Simulation summary

crystal; space group; method; result
CaMnFeBi2 intermetallic; I-4m2; PET-OMat-S (machine-learned potential); "cell volume 236.3 Å³; number of atoms in the cell 10; volume per atom 23.63 Å³"
Au2Hf2O5; C2/m; DFT (r2SCAN); unit-cell volume (Z = 16) 2025 Å³
Mn14CoRu intermetallic; Cmmm; DFT (r2SCAN); "cell volume V 453.8 Å³; number of formula units Z 2"
GaSn2Ge2 (gallium tin germanide); I-4; r²SCAN+rVV10; "unit cell volume 545.0 Å³; number of formula units Z 4; volume per atom 27.25 Å³"
YNi4Sn intermetallic; Cmmm; AM05; "volume of the conventional unit cell 177.1 Å³; number of atoms in the cell 12"
PtAu intermetallic; Pm-3m; DFT (r2SCAN); unit cell volume (Z = 1) 32.88 Å³
ScNb2Si (scandium niobium silicide); P4/mmm; DFT (PBEsol); unit-cell volume (4 atoms) 67.75 Å³
MgZnSi (magnesium zinc silicide); Pnma; DFT (r2SCAN); "volume of the unit cell (Z = 4) 202.6 Å³; volume per atom 16.88 Å³"
AgInSe2; R-3m; PET-OMAD-S (machine-learned potential); "unit cell volume (hexagonal axes, Z = 3) 260.0 Å³; volume per atom 21.66 Å³"
W2Si3C5; P3m1; OFR2; volume of the conventional unit cell (10 atoms) 114.1 Å³
TiCd2 intermetallic; P6/mmm; DFT (LDA); "unit-cell volume (3 atoms) 53.90 Å³; volume per atom 17.97 Å³"
La2CdP4 (lanthanum cadmium phosphide); P21; DFT (r2SCAN); unit cell volume (14 atoms) 333.6 Å³
Sc2AlIn3N6 (scandium aluminum indium nitride); P2/m; DFT (PBEsol); "cell volume V 137.4 Å³; number of atoms in the cell 12; volume per atom 11.45 Å³"
Rb2CoCl5 (rubidium cobalt chloride); P4/mmm; r²SCAN+U; volume of the unit cell (8 atoms) 237.7 Å³
AuNO2F6; P2/m; SevenNet-0+D3(BJ) (machine-learned potential); "unit-cell volume (10 atoms) 146.2 Å³; volume per atom 14.62 Å³"
Ruddlesden-Popper strontium orthotitanate; I4/mmm; LAK; "cell volume (Z = 2) 195.6 Å³; volume per atom 13.97 Å³"